Computed values

According to r2SCAN+rVV10, trigonal CsGeBrCl2 (space group P3_1) has an energy of formation of -1.48 eV/atom.